ordered Hf0.5Ti0.5O2 (space group No. 18) by DFT (r2SCAN) -> largest electro-optic tensor element rij 10.9 pm/V, (n³r)_max 137 pm/V, maximum electro-optic figure of merit n³r/ε (ε along the field) 1.86 pm/V
CaP (space group No. 189) by DFT (r2SCAN) -> largest electro-optic tensor element rij 0.35 pm/V, (n³r)_max 5.27 pm/V, maximum electro-optic figure of merit n³r/ε (ε along the field) 0.52 pm/V
BaO (space group No. 194) by r2SCAN+rVV10 -> largest electro-optic tensor element rij 0.00 pm/V, (n³r)_max 0.00 pm/V, maximum electro-optic figure of merit n³r/ε (ε along the field) 0.00 pm/V
α-cristobalite GaPO4 by DFT (r2SCAN) -> largest electro-optic tensor element rij 1.01 pm/V, (n³r)_max 3.89 pm/V, maximum electro-optic figure of merit n³r/ε (ε along the field) 0.88 pm/V
NaSm3GeS7 (space group No. 173) by DFT (r2SCAN) -> largest electro-optic tensor element rij 1.45 pm/V, (n³r)_max 24.0 pm/V, maximum electro-optic figure of merit n³r/ε (ε along the field) 1.26 pm/V
AgZnPS4 (space group No. 33) by DFT (r2SCAN) -> largest electro-optic tensor element rij 3.25 pm/V, (n³r)_max 46.4 pm/V, maximum electro-optic figure of merit n³r/ε (ε along the field) 5.32 pm/V
BaAl2SiS6 (space group No. 1) by DFT (r2SCAN) -> largest electro-optic tensor element rij 3.70 pm/V, (n³r)_max 36.0 pm/V, maximum electro-optic figure of merit n³r/ε (ε along the field) 3.48 pm/V